Simulation summary

| compound | symmetry | method | remark | formation energy referenced to the I4̄ phases of BeAg₂SnSe₄ and BeAg₂SnTe₄ [meV/atom] |
|---|---|---|---|---|
| SnAg₂BeTeSe₃ | P1 | optB86b-vdW | doubtful: it includes the strain energy of another functional's geometry | 6.386 |